Simulation summary

| Crystal | Symmetry | Functional | Theoretical lowest direct bandgap including spin-orbit interaction [eV] |
|---|---|---|---|
| Ac1 Ca1 P1 S1 | #160 | r2SCAN+rVV10 | 1.42 |
| Ac1 Br6 Ca1 In1 | #163 | r2SCAN+rVV10 | 3.60 |
| Ra5 S4 Te1 | #12 | r2SCAN+rVV10 | 2.18 |
| C12H14Cl4N2Pt | #2 | r2SCAN+rVV10 | 1.94 |
| RbHfF5 | Cmce | r2SCAN meta-GGA | 7.52 |
| I4 Na2 Sr1 | #74 | r2SCAN+rVV10 | 4.14 |
| B4 O9 Sn3 | #14 | r2SCAN meta-GGA | 3.11 |
| Bi1 Mg1 O6 Pa1 | #149 | r2SCAN meta-GGA | 2.20 |